Computed values

Within r2SCAN+D3(BJ), C4Cl3CoO4Ge (R3) is found to have a unit cell volume (hexagonal axes) of 744.0 Å³ and a number of formula units Z of 3.

SrMgIn2 (Fm-3m) was studied in r2SCAN+D3(BJ), where its unit cell volume (16 atoms) equals 431.0 Å³ and its volume per atom equals 26.94 Å³.

Within N12, YPt2Cu (P4/mmm) is found to have a unit cell volume (4 atoms) of 65.86 Å³ and a volume per atom of 16.46 Å³.

Within HSE06, LaCo2In2B (P4/mmm) (remark: doubtful) is found to have a unit cell volume (6 atoms) of 106.8 Å³ and a volume per atom of 17.79 Å³.

Within PBEsol, HfGeSiO6 (P2) is found to have a unit cell volume of 162.5 Å³ and a number of atoms in the cell of 9.

HfVF6 (I4/mmm) was studied in r2SCAN, where its unit cell volume (Z = 2) equals 266.1 Å³ and its volume per atom equals 16.63 Å³.

SnSiN2 (Ima2) was studied in r2SCAN, where its unit cell volume (16 atoms) equals 202.1 Å³.

Within HSE06, In4PAs2Sb (R3m) is found to have a unit cell volume (hexagonal axes) of 704.2 Å³, a number of atoms in the cell of 24 and a volume per atom of 29.34 Å³.

MgZn4SSe4 (R3m) was studied in PBEsol, where its unit cell volume (hexagonal axes, 30 atoms) equals 672.0 Å³.

Within r2SCAN, Mg11Rh4In9 (Cmmm) is found to have a unit cell volume of 957.6 Å³ and a number of atoms in the cell of 48.

HgCd2SSe2 (Cm) was studied in HSE03, where its unit cell volume equals 336.5 Å³ and its number of atoms in the cell equals 12.

Within r2SCAN, MgHg3S4 (R3m) is found to have a unit cell volume (hexagonal axes) of 605.5 Å³ and a number of formula units Z of 3.

K2NiF4-type La2NiO4 was studied in HSE06, where its unit cell volume equals 187.2 Å³, its number of formula units Z equals 2 and its volume per atom equals 13.37 Å³.

TcO3 (Pm-3m) was studied in PBE (remark: doubtful), where its unit cell volume equals 52.86 Å³, its number of atoms in the cell equals 4 and its volume per atom equals 13.22 Å³.

Within PBEsol, Ta2F (Fmmm) is found to have a unit cell volume of 188.2 Å³ and a number of formula units Z of 4.

Ba2MgS2I2 (I4/mmm) was studied in r2SCAN, where its unit cell volume (Z = 2) equals 450.2 Å³ and its volume per atom equals 32.16 Å³.

chalcopyrite CuAlS2 (I-42d) was studied in WC, where its unit cell volume (16 atoms) equals 291.0 Å³.

Nd4GaSbS9 (Aea2) was studied in r2SCAN, where its unit cell volume equals 2856 Å³ and its number of formula units Z equals 8.

Within r2SCAN, CeMgNi3Cu (R3m) is found to have a unit cell volume (hexagonal axes) of 259.7 Å³, a number of atoms in the cell of 18 and a volume per atom of 14.43 Å³.

Within r2SCAN, Ra2Ge (Fm-3m) is found to have a unit cell volume (Z = 4) of 562.6 Å³.

Ti7C4O4 (P-3m1) was studied in r2SCAN+rVV10, where its unit cell volume (Z = 1) equals 154.7 Å³ and its volume per atom equals 10.31 Å³.

Within r2SCAN, SiSn (I-4m2) is found to have a unit cell volume of 86.28 Å³ and a number of atoms in the cell of 4.

SnBi4S7 (P-3m1) was studied in vdW-DF2, where its unit cell volume equals 346.3 Å³ and its number of atoms in the cell equals 12.

Cs2IrF5 (P4/mmm) was studied in PBEsol, where its unit cell volume equals 172.6 Å³ and its number of formula units Z equals 1.